First-principles data

GaP3O9 in P21/c (at 600 K) was studied in DFT-r2SCAN, where its phonon frequency at which cumulative κ_lat reaches 50% of the total equals 69 1/cm.

Within r2SCAN+rVV10, Cs2NaScP2 in Ibam (at 300 K) is found to have a phonon frequency at which cumulative κ_lat reaches 50% of the total of 40 1/cm and a phonon frequency at which cumulative κ_lat reaches 90% of the total of 169 1/cm.

Within DFT-r2SCAN, K4CaNp3O12 in Im-3m (at 300 K) is found to have a phonon frequency at which cumulative κ_lat reaches 50% of the total of 71 1/cm and a phonon frequency at which cumulative κ_lat reaches 90% of the total of 408 1/cm.

Within DFT-r2SCAN, double perovskite Sr2GdRuO6 (at 300 K) is found to have a phonon frequency at which cumulative κ_lat reaches 50% of the total of 56 1/cm and a phonon frequency at which cumulative κ_lat reaches 90% of the total of 157 1/cm.

Mg2GaSbN4 in Pmn21 (at 300 K) was studied in DFT-r2SCAN, where its phonon frequency at which cumulative κ_lat reaches 50% of the total equals 75 1/cm and its phonon frequency at which cumulative κ_lat reaches 90% of the total equals 192 1/cm.

CuCdGaS3 in Cm (at 300 K) was studied in DFT-r2SCAN, where its phonon frequency at which cumulative κ_lat reaches 50% of the total equals 35 1/cm and its phonon frequency at which cumulative κ_lat reaches 90% of the total equals 67 1/cm.

Mn5GaSe8 in F-43m (at 300 K) was studied in DFT-r2SCAN, where its phonon frequency at which cumulative κ_lat reaches 50% of the total equals 39 1/cm and its phonon frequency at which cumulative κ_lat reaches 90% of the total equals 93 1/cm.

tetragonal Ta5Si3 (at 300 K) was studied in DFT-r2SCAN, where its phonon frequency at which cumulative κ_lat reaches 50% of the total equals 70 1/cm and its phonon frequency at which cumulative κ_lat reaches 90% of the total equals 150 1/cm.